## Bi4Sn (I4/mmm, tetragonal)
MACE-MPA-0 (machine-learned potential) results
volume of the unit cell: 311.9 Å³
number of formula units Z: 2

## AuCrO2 (R-3m, rhombohedral)
HSE06 results
remark: not the ground state
volume of the unit cell (hexagonal axes, Z = 3): 144.1 Å³

## scheelite-type CaWO4
PBEsol results
volume of the unit cell: 308.2 Å³
number of formula units Z: 4

## InGaAl6Sb8 (Cm)
SevenNet-l3i5+D3(BJ) (machine-learned potential) results
volume of the unit cell: 950.8 Å³
number of atoms in the cell: 32

## ZnSO4 (F-43m, cubic)
LDA results
volume of the unit cell: 461.2 Å³
number of atoms in the cell: 24
volume per atom: 19.22 Å³

## purple plague (AuAl2)
rev-vdW-DF2 results
volume of the unit cell: 221.4 Å³
number of atoms in the cell: 12

## EuPdCdCu (F-43m, cubic)
MACE-MPA-0 (machine-learned potential) results
volume of the unit cell: 334.0 Å³
number of formula units Z: 4
volume per atom: 20.88 Å³

## TlAg4Mg8Ga3Se16 (P-4m2, tetragonal)
HSEsol results
volume of the unit cell (32 atoms): 815.4 Å³